DFT results

[r2SCAN + SOC] LaSiBO5 stillwellite (space group P3_1), holes: absolute Seebeck coefficient S(T = 600 K) at doping level N = 1e+18 cm⁻³ = 743 uV/K, absolute Seebeck coefficient S(T = 600 K) at doping level N = 1e+19 cm⁻³ = 544 uV/K, absolute Seebeck coefficient S(T = 600 K) at doping level N = 1e+20 cm⁻³ = 345 uV/K, absolute Seebeck coefficient S(T = 600 K) at doping level N = 1e+21 cm⁻³ = 135 uV/K
[r2SCAN + SOC] cubic pyrochlore calcium pyrotantalate, CB electrons: absolute Seebeck coefficient S(T = 600 K) at doping level N = 1e+18 cm⁻³ = -688 uV/K, absolute Seebeck coefficient S(T = 600 K) at doping level N = 1e+19 cm⁻³ = -491 uV/K, absolute Seebeck coefficient S(T = 600 K) at doping level N = 1e+20 cm⁻³ = -299 uV/K, absolute Seebeck coefficient S(T = 600 K) at doping level N = 1e+21 cm⁻³ = -134 uV/K